- La0.7Bi1.3Sn2O7 (Fd-3m), random alloy: DFT-r2SCAN (remark: The cell didn't keep the structure that is given, since the atoms of one kind of site moved 0.31 Å together, so its values are those of a distorted form) mean bond length dav(La–O) 2.56 Å, mean bond length dav(Bi–O) 2.59 Å